First-principles data

1. Zn₃V₂O₈ (zinc vanadium oxide) [C2/c, No. 15]: r2SCAN ΔHf -2.15 eV/atom
2. NbMnIrNi [Pmmm]: r2SCAN ΔHf -0.37 eV/atom
3. RuRhCdSn intermetallic [F4̄3m, No. 216]: HSE06 ΔHf -0.30 eV/atom
4. Ca₂SrBr₆ (calcium strontium bromide) [P6̄2m, No. 189]: LAK (remark: doubtful: it includes the strain energy of another functional's geometry) ΔHf -2.39 eV/atom
5. Hg5Te4S [R3m]: r2SCAN+rVV10 ΔHf -0.14 eV/atom
6. Sr₅In₆ intermetallic [P6̄m2, No. 187]: r2SCAN ΔHf -0.50 eV/atom
7. Hf₂ZnN (hafnium zinc nitride) [P6₃/mmc, No. 194]: r2SCAN ΔHf -1.06 eV/atom
8. BaMgPb intermetallic [Pnma, No. 62]: r2SCAN ΔHf -0.62 eV/atom
9. Pb3 Se1 Te2 [Immm, No. 71]: PBEsol ΔHf -0.42 eV/atom
10. LaPt2PdSi2 [P-3m1]: MACE-MPA-0 (machine-learned potential) ΔHf -0.97 eV/atom
11. Al1 Au2 In1 S2 Se2 [C2, No. 5]: PBEsol+D3(BJ) (remark: doubtful: it includes the strain energy of another functional's geometry) ΔHf -0.34 eV/atom
12. Cr3C [Pnma]: PBEsol ΔHf -0.16 eV/atom
13. MgAg₅In₂ intermetallic [I4/mmm, No. 139]: r2SCAN ΔHf -0.08 eV/atom
14. Ca1 In1 S1 Se1 [R3m, No. 160]: r2SCAN ΔHf -1.33 eV/atom
15. CdCuZn₂O₄ (cadmium copper zinc oxide) [P2/m, No. 10]: r2SCAN ΔHf -1.16 eV/atom
16. PtCuAl₄ intermetallic [C2/m, No. 12]: PBEsol ΔHf -0.53 eV/atom
17. Cl2 Cu1 I2 Rb2 [Cmce, No. 64]: r2SCAN+U+rVV10 ΔHf -1.36 eV/atom
18. RuCu₂Al₃ intermetallic [P4/mmm, No. 123]: r2SCAN ΔHf -0.46 eV/atom
19. BaAgCmTe₃ [Cmcm, No. 63]: r2SCAN+rVV10 ΔHf -1.44 eV/atom
20. Ru₂Al₃Ga intermetallic [C2, No. 5]: PET-OMat-S (machine-learned potential) ΔHf -0.58 eV/atom
21. Y₂MnFeCl₂ (yttrium manganese iron chloride) [P3m1, No. 156]: r2SCAN+rVV10 ΔHf -1.18 eV/atom
22. Mg₄HgO₅ (magnesium mercury oxide) [I4/m, No. 87]: PBEsol ΔHf -2.21 eV/atom
23. Sr₂CoZnN (strontium cobalt zinc nitride) [P4/mmm, No. 123]: r2SCAN ΔHf -0.37 eV/atom
24. Ag₈Cd₃InCmSn₃Te₁₂S₄ [Pm, No. 6]: r2SCAN+rVV10 ΔHf -0.36 eV/atom